Computed values

With PBEsol, we obtain for PuSb in P6₃/mmc (remark: without LO-TO splitting) a highest zone-center phonon of 132 cm⁻¹.